Simulation summary

Al4Ga3MgCa2 (P-4m2) / r2SCAN / field gradient Vzz (Ca) -1.01 ×10²¹ V/m² / field gradient's asymmetry (Ca) 0.94 / quadrupole coupling size (Ca) 0.995 MHz / highest NQR line (Ca) 0.193 MHz / field gradient Vzz (Mg) -1.45 ×10²¹ V/m² / field gradient's asymmetry (Mg) 0.00